{"compound": "AlInGa₄PAs₅", "space_group": "Pmm2, #25", "method": "PET-MAD-S 1.6 (machine-learned potential)", "cell volume V [Å³]": 279.4, "number of formula units Z": 1}